ordered Hf₀.₅Zr₀.₅O₂ [Pc] by r2SCAN meta-GGA -> volumetric mass density 8.20 g cm⁻³, signed distance to the hull of all other phases (positive above) 19 meV atom⁻¹, cohesive energy E_c 7.66 eV per atom
VW2ReB4 [Pmm2] by r2SCAN meta-GGA -> volumetric mass density 13.58 g cm⁻³, signed distance to the hull of all other phases (positive above) 69 meV atom⁻¹, cohesive energy E_c 7.08 eV per atom, total density of states (TDOS) at E_F 0.51 per eV per atom
Rb₂OSeCl₄ [Cmcm] by r²SCAN+rVV10 -> volumetric mass density 3.04 g cm⁻³, signed distance to the hull of all other phases (positive above) 20 meV atom⁻¹, cohesive energy E_c 3.04 eV per atom
BaLa₂O₄ [R3̄m] by r²SCAN+rVV10 -> volumetric mass density 6.45 g cm⁻³, cohesive energy E_c 6.63 eV per atom
manganese metagermanate (MnGeO₃) [Pmma] by r²SCAN+U -> volumetric mass density 5.67 g cm⁻³, signed distance to the hull of all other phases (positive above) 67 meV atom⁻¹; vs measured: MnGeO3 (orthopyroxene, Pbca): density = 4.777 g/cm³ (calculated from lattice constants, X-ray diffraction)
KWO₂N [Pmc2₁] by r²SCAN+rVV10 -> volumetric mass density 6.89 g cm⁻³, signed distance to the hull of all other phases (positive above) 35 meV atom⁻¹, cohesive energy E_c 5.76 eV per atom
MgCuAl2 [Cmcm] by r2SCAN meta-GGA -> volumetric mass density 3.62 g cm⁻³, total density of states (TDOS) at E_F 0.271 per eV per atom
Fe2Se3S [P21] by r²SCAN+rVV10 -> volumetric mass density 6.96 g cm⁻³, signed distance to the hull of all other phases (positive above) 44 meV atom⁻¹, cohesive energy E_c 3.86 eV per atom
TlHg₂ScF₆ [Pmmm] by r²SCAN+rVV10 -> volumetric mass density 7.41 g cm⁻³, signed distance to the hull of all other phases (positive above) 51 meV atom⁻¹, cohesive energy E_c 3.95 eV per atom
SrAu [Pm-3m] by DFT (PBE) -> volumetric mass density 8.32 g cm⁻³, signed distance to the hull of all other phases (positive above) 56 meV atom⁻¹, cohesive energy E_c 3.06 eV per atom, total density of states (TDOS) at E_F 0.74 per eV per atom
Th₂Ga [I4/mcm] by DFT (PBE) -> volumetric mass density 10.64 g cm⁻³, signed distance to the hull of all other phases (positive above) -18 meV atom⁻¹, cohesive energy E_c 5.43 eV per atom, total density of states (TDOS) at E_F 0.98 per eV per atom
LiLaSnP₂ [Cmc2₁] by r2SCAN meta-GGA -> volumetric mass density 4.49 g cm⁻³, signed distance to the hull of all other phases (positive above) 76 meV atom⁻¹, cohesive energy E_c 4.01 eV per atom